Simulation summary

crystal  symmetry  system  method  remark  result
LiMgPdSn-type CrFeCoGe  -  -  WC  -  mean atomic volume 11.4 Å³ per atom
ZrNi₃(0001) on a PdCoO₂(0001) substrate  -  -  r²SCAN+rVV10  -  work of separation 4.80 J m-2; shortest interatomic distance across the interface 2.41 Å; work function difference (ZrNi₃ minus PdCoO₂) 0.17 eV
Fd-3m Mg2GeO4(110) on P-43m Cu3TaSe4(110)  -  -  r²SCAN+rVV10 with HSE06 band edges  -  hole barrier from Mg₂GeO₄ into Cu₃TaSe₄ -2.41 eV; electron barrier from Cu₃TaSe₄ into Mg₂GeO₄ 0.444 eV
LaSc₂Pd₉  P4/mmm, no. 123  -  r²SCAN  -  Pd–Pd nearest-neighbor distance 2.79 Å; first-neighbor distance r(Sc–Pd) 2.79 Å; first-neighbor distance r(La–Pd) 2.88 Å
Li₄Eu₃Bi₄  Immm, no. 71  -  r²SCAN+rVV10  -  Eu 5d orbital occupancy per atom 1.6; Eu 4f orbital occupancy per atom 6.9; barycentre of the filled part of the Eu 4f band referenced to the Fermi energy -0.31 eV; Bi 6s orbital occupancy per atom 1.6; barycentre of the filled part of the Bi 6s band referenced to the Fermi energy -10.61 eV; Bi 6p orbital occupancy per atom 4.0
Sr5AuZn4  P4/mmm  -  r²SCAN  -  unscreened Drude plasma energy 4.69 eV; lowest of the three principal unscreened plasma energies 4.45 eV; lowest plasmon energy ħω_pl 6.94 eV; −ε1/ε2 at 633 nm 0.56; opaque-surface solar absorptance α_sol 32 %; T_lum (film thickness 10 nm) 45 %
RuAl2  Fddd  Si on Al's site, in the growth that favours it most  r²SCAN with HSE06 band edges  -  defect formation energy ΔHD,q (q = +1, EF = EV) -0.07 eV; defect formation energy ΔHD,q (q = 0, EF = EV) 0.51 eV
Li₂Ge₂O₅  Ccc2, no. 37  -  r²SCAN  -  b-axis hole effective mass 2.4 m0; m*h,∥c 5.4 m0; hole effective mass along a 18 m0
MnCo₃Ga₂  Cmmm, no. 65  -  r²SCAN, for the best-conducting or the mean polarisation  above a zero of ε1 at 0.76 eV that is too damped to count  lowest plasmon energy (best-conducting or mean polarization) 16.37 eV
CaLa₅Sb₆  C2/m, no. 12  -  r²SCAN+rVV10  -  barycentre of the filled part of the Sb 5p band referenced to the Fermi energy -1.19 eV
NbWMoS₆  P3m1, no. 156  selenium dopant on a sulfur site (site 1 of 6), 1 in 24  HSE06+D3(BJ)  doubtful: the cell isn't fully relaxed  substitution energy E_sub 0.58 eV
Mn₂NiIn₃  P4/mmm, no. 123  -  BLYP  doubtful: it includes the strain energy of another functional's geometry  enthalpy of formation 0.26 eV per atom
Fm-3m MgO(100) on P63/mmc Ti(10-10)  -  -  r²SCAN+rVV10  this method missed its lab check  electronic contribution to the film's out-of-plane dielectric constant 3.02
BaFeBr4  I4122  -  r²SCAN+U+rVV10 shifted to the HSE06 gap  -  static refractive index n(0) 1.76; electronic part of the relative permittivity (εel) 3.09; index of refraction n for 589 nm light 1.79; long-wavelength birefringence 0.046; refractive-index anisotropy at 589 nm 0.052; Abbe number Vd 28
LaPt₂Pb₂  P4/nmm, no. 129  -  PBEsol  -  electronic density of states near the Fermi level (within about 0.2 eV) 0.588 states/eV per atom
Ti₄InC₂Te  P6̄m2, no. 187  -  r²SCAN  -  mean Bader charge on titanium atoms 1.50 e; mean Bader charge on indium atoms -0.82 e; mean Bader charge on carbon atoms -2.12 e; mean Bader charge on tellurium atoms -0.95 e
Cu₂HgSiTe₂Se₂  C2, no. 5  vacancy on the mercury sublattice, in the growth that favours it most  r²SCAN+rVV10 with HSE06 band edges  further charges may be stable  defect formation energy ΔHD,q (q = -1, EF = EV) 1.34 eV; defect formation energy ΔHD,q (q = -2, EF = EV) 1.47 eV
ScNi₂Ge  P6₃/mmc, no. 194  (101̄3) facet, no spin  r²SCAN  -  specific surface energy 1.69 J m-2
YPd₂Sn  Fm3̄m, no. 225  -  PBEsol + spin-orbit coupling  -  superconducting pairing gap 0.97 meV; spread in the pairing gap Δ 54 %; London magnetic penetration depth 71 nm; coherence length 47 nm; γ (with electron-phonon mass enhancement) 11 mJ/(K² mol of formula units); Fermi-level density of states g(EF) summed over spin 0.48 per eV per atom
NiP₄  C2/c, no. 15  -  r²SCAN  -  P–P nearest-neighbor distance 2.21 Å; first-neighbor distance r(Ni–P) 2.24 Å
Cd₂Hg₃S₂Se₃  Cm, no. 8  -3.6% biaxial strain in the (100) plane, other dimensions held  B1WC  -  theoretical Eg (direct) 0.603 eV
Fe₂P₃Se  Pm, no. 6  -  r²SCAN  -  elastic modulus c46 -3.0 GPa
SrS₃  Aea2, no. 41  vacancy on the strontium sublattice, in the growth that favours it most  r²SCAN+rVV10 with HSE06 band edges  further charges may be stable  defect formation energy ΔHD,q (q = -2, EF = EV) 2.28 eV
Sr₃RuO₆  C2/m, no. 12  -0.5% uniaxial strain along [100]  r²SCAN  -  electronic density of states near the Fermi level (within about 0.2 eV) 0.439 states/eV per atom; spin polarization near the Fermi level 100 %; maximum spin magnetic moment on a single atom 1.442 Bohr magnetons; strain energy 0.184 meV/atom; σ (uniaxial, tension positive) -0.717 GPa
HfNi₅  Cmmm, no. 65  +3% biaxial strain in the (100) plane, other dimensions held  PBEsol  -  theoretical VBM–CBM gap 0.00 eV
Mn₂Si  Immm, no. 71  -  r²SCAN  -  bulk modulus B 89 GPa
ScTe₅  P1̄, no. 2  temperature: 300, grain: 50  Boltzmann equation in r²SCAN  -  lattice thermal conductivity (κxx + κyy + κzz)/3 at 300 K (r2SCAN, BTE) 0.51 W m-1 K-1; lowest directional κL at 300 K (r2SCAN, phonon BTE) 0.37 W m-1 K-1; κL,max/κL,min at 300 K (r2SCAN, BTE) 2.01; r2SCAN BTE mode-averaged phonon linewidth normalized by frequency at 300 K 4.17 %; wave-like tunneling fraction of the lattice thermal conductivity at 300 K from the Boltzmann transport equation with r2SCAN 20.53 %; r²SCAN κl,avg at T = 300 K and grain size d = 50 nm 0.4 W m-1 K-1
SrAlGeF  P4/nmm  -  r²SCAN  -  vibrational contribution to the free energy at 50 K 36 meV/atom; vibrational contribution to the free energy at 100 K 33 meV/atom; vibrational contribution to the free energy at 200 K 17 meV/atom; vibrational contribution to the free energy at 298 K -10 meV/atom; vibrational contribution to the free energy at 600 K -133 meV/atom; vibrational contribution to the free energy at 1000 K -356 meV/atom
Hf₂Ti₃Ni₂  C2/m, no. 12  -  r²SCAN  metallic, and in good metals electrons carry most of the heat  K/G 3.27; compressional wave velocity 4.67 km s⁻¹; shear-wave speed cs 2.17 km s⁻¹; mean sound speed 2.45 km s⁻¹; T_Debye 285 K; minimum phonon thermal conductivity 0.77 W m-1 K-1
Sc₃CuAl₃Sn₂  P6̄2m, no. 189  -  r²SCAN  -  elastic modulus c11 142 GPa; elastic modulus c12 61.5 GPa; elastic modulus c13 53.0 GPa; elastic modulus c33 159 GPa; elastic modulus c44 62.7 GPa
Sr₃Pd₇Zn₂  R3̄m, no. 166  -  r²SCAN  -  ⟨V_Bader⟩(Sr) 18.3 Å3; ⟨V_Bader⟩(Pd) 21.3 Å3; ⟨V_Bader⟩(Zn) 13.6 Å3
TiV₃B₄  Pmm2, no. 25  -  r²SCAN  -  elastic modulus c11 620 GPa; elastic modulus c12 135 GPa; elastic modulus c13 78.3 GPa; elastic modulus c22 500 GPa; elastic modulus c23 128 GPa; elastic modulus c33 594 GPa